First-principles data

| Crystal | Symmetry | Functional | Result |
|---|---|---|---|
| La6 N1 O5 | C2/m | r²SCAN | product of resistivity and electron mean free path along the least favourable axis 12.0 ×10⁻¹⁶ Ω m² |
| V4CAs2N | P-3m1 | r²SCAN | product of resistivity and electron mean free path along the least favourable axis 15.1 ×10⁻¹⁶ Ω m² |
| Ni1 P2 Zr1 | Pnma | r²SCAN | product of resistivity and electron mean free path along the least favourable axis 24.8 ×10⁻¹⁶ Ω m² |
| Co13 Rh3 | P-6m2 | r²SCAN | product of resistivity and electron mean free path along the least favourable axis 10.6 ×10⁻¹⁶ Ω m²; current spin polarisation P 63 % |
| Au3 La1 Sn1 | Cmcm | r²SCAN | product of resistivity and electron mean free path along the least favourable axis 25.1 ×10⁻¹⁶ Ω m² |
| L11 PdAg | - | r²SCAN | product of resistivity and electron mean free path along the least favourable axis 14.2 ×10⁻¹⁶ Ω m² |
| C1 Pd1 V3 | C2/m | r²SCAN | product of resistivity and electron mean free path along the least favourable axis 30.8 ×10⁻¹⁶ Ω m² |
| Ge2 La5 Sn2 | Cmce | r²SCAN | product of resistivity and electron mean free path along the least favourable axis 238 ×10⁻¹⁶ Ω m²; current spin polarisation P -10 % |
| Ge1 Ir3 Y4 | Pmm2 | r²SCAN | product of resistivity and electron mean free path along the least favourable axis 77.2 ×10⁻¹⁶ Ω m² |
| Ca2 In1 Sn1 | P4/mmm | r²SCAN | product of resistivity and electron mean free path along the least favourable axis 15.3 ×10⁻¹⁶ Ω m² |
| Nb1 Pd8 | I4/mmm | r²SCAN | product of resistivity and electron mean free path along the least favourable axis 12.5 ×10⁻¹⁶ Ω m² |
| In1 Pt2 Zr2 | P4<sub>2</sub>/mnm | r²SCAN | product of resistivity and electron mean free path along the least favourable axis 33.3 ×10⁻¹⁶ Ω m² |
| La2YScS4 | P2/m | r²SCAN | product of resistivity and electron mean free path along the least favourable axis 14.8 ×10⁻¹⁶ Ω m² |
| NbFeRh2 | P4/mmm | r²SCAN | product of resistivity and electron mean free path along the least favourable axis 12.3 ×10⁻¹⁶ Ω m²; current spin polarisation P -40 % |
| Au2 Ge2 Sr1 | I4/mmm | r²SCAN | product of resistivity and electron mean free path along the least favourable axis 16.7 ×10⁻¹⁶ Ω m² |
| Cu1 Mg1 | R-3m | r²SCAN | product of resistivity and electron mean free path along the least favourable axis 8.56 ×10⁻¹⁶ Ω m² |
| Ga12 Mg6 Sn1 | R-3 | r²SCAN | product of resistivity and electron mean free path along the least favourable axis 16.1 ×10⁻¹⁶ Ω m² |
| Zr2NbAl | Cmcm | r²SCAN | product of resistivity and electron mean free path along the least favourable axis 20.9 ×10⁻¹⁶ Ω m² |
| Al1 Hf1 In1 Sc1 | P4mm | r²SCAN | product of resistivity and electron mean free path along the least favourable axis 25.8 ×10⁻¹⁶ Ω m²; current spin polarisation P 6 % |
| Fe17 N3 Nd2 | R-3m | r²SCAN | product of resistivity and electron mean free path along the least favourable axis 37.8 ×10⁻¹⁶ Ω m²; current spin polarisation P 33 % |
| C3 Ti2 V2 | C2/m | r²SCAN | product of resistivity and electron mean free path along the least favourable axis 23.9 ×10⁻¹⁶ Ω m² |
| Ge2 La1 Mn1 | P2<sub>1</sub>/m | r²SCAN | product of resistivity and electron mean free path along the least favourable axis 36.8 ×10⁻¹⁶ Ω m² |
| Au1 Nb3 Ta3 | P-1 | r²SCAN | product of resistivity and electron mean free path along the least favourable axis 20.3 ×10⁻¹⁶ Ω m² |
| Sr2Rh4ZnAs3 | P-4m2 | r²SCAN | product of resistivity and electron mean free path along the least favourable axis 19.6 ×10⁻¹⁶ Ω m² |
| Bi5 In1 Nb3 | P6/mmm | r2SCAN+rVV10 | product of resistivity and electron mean free path along the least favourable axis 39.0 ×10⁻¹⁶ Ω m² |
| Y3Co2Pt | P4/mmm | r²SCAN | product of resistivity and electron mean free path along the least favourable axis 20.8 ×10⁻¹⁶ Ω m²; current spin polarisation P 58 % |
| In1 Sb3 Zr2 | P-4m2 | r²SCAN | product of resistivity and electron mean free path along the least favourable axis 86.3 ×10⁻¹⁶ Ω m² |
| Nb2CuC | P63/mmc | r²SCAN | product of resistivity and electron mean free path along the least favourable axis 12.6 ×10⁻¹⁶ Ω m² |
| Ag2 Co1 Y8 | Cm | r²SCAN | product of resistivity and electron mean free path along the least favourable axis 55.2 ×10⁻¹⁶ Ω m²; current spin polarisation P 4 % |
| Hf1 Rh1 Zn2 | Pmmn | r²SCAN | product of resistivity and electron mean free path along the least favourable axis 16.4 ×10⁻¹⁶ Ω m² |
| Ir2Cu3 | R-3m | r²SCAN | product of resistivity and electron mean free path along the least favourable axis 10.6 ×10⁻¹⁶ Ω m² |
| Mg2Cu3Ga2 | C2/m | r²SCAN | product of resistivity and electron mean free path along the least favourable axis 21.3 ×10⁻¹⁶ Ω m² |